Within DFT-r2SCAN, RbK3Zn2As2H2 [Pm] is found to have a lowest optical phonon at the zone centre (negative if imaginary) of 49.37 cm⁻¹, a mean electronic relative permittivity of 5.159 and a long-wavelength refractive index (mean over directions) of 2.271.

trigonal Cs₂F₆InLi [P3̄m1, no. 164] ([112̄0], [0001] shear strain component = +2.25%) was studied in DFT-PBEsol, where its lowest optical phonon at the zone centre (negative if imaginary) equals 39.51 cm⁻¹.

monoclinic ordered Cd₀.₅Hg₀.₅Se [Cm, no. 8] ((001) in-plane biaxial strain of +1.5%, no out-of-plane cell relaxation) was studied in DFT-PBEsol, where its lowest optical phonon at the zone centre (negative if imaginary) equals 23.99 cm⁻¹.

hexagonal HIOSr [P6₃mc, no. 186] (external pressure of 6 GPa) was studied in DFT (LDA), where its lowest optical phonon at the zone centre (negative if imaginary) equals 38.97 cm⁻¹, its mean electronic relative permittivity equals 4.052, its long-wavelength refractive index (mean over directions) equals 2.013 and its birefringence (extraordinary less ordinary index) equals -0.036.